DFT results

CdPb2O2At2 in #12 was studied in r2SCAN+rVV10 shifted to the HSE06 gap, where its refractive index extrapolated to infinite wavelength equals 2.56, its clamped-ion dielectric permittivity ε(∞) equals 6.54, its index of refraction at 589 nm equals 2.77, its optical anisotropy Δn in the long-wavelength limit equals 0.191, its birefringence at 589 nm equals 0.273 and its direct optical absorption onset E_onset at 1 μm⁻¹ equals 2.90 eV. a-TiO2-HfO2-Al2O3 (29.7 mol% HfO2 and 9.9 mol% Al2O3, balance TiO2) was studied in r2SCAN+rVV10 (remark: a learned potential made the glass), where its isochoric specific heat capacity from harmonic phonons at 100 K equals 0.170 J/g·K, its isochoric specific heat capacity from harmonic phonons at 150 K equals 0.274 J/g·K, its isochoric specific heat capacity from harmonic phonons at 200 K equals 0.359 J/g·K, its isochoric specific heat capacity from harmonic phonons at 250 K equals 0.425 J/g·K, its isochoric specific heat capacity from harmonic phonons at 300 K equals 0.474 J/g·K and its isochoric specific heat capacity from harmonic phonons at 400 K equals 0.538 J/g·K.